Computed values

r2SCAN predicts that Hf3O3N2 in No. 36 has a compression modulus of 204 GPa.
r²SCAN+rVV10 predicts that VAg2BaSe3S in No. 1 has a compression modulus of 41 GPa.
r2SCAN gives Al8Cu4Ca in No. 139 a compression modulus of 105 GPa.
r2SCAN predicts that NiV2O6 in C2/m has a compression modulus of 57 GPa.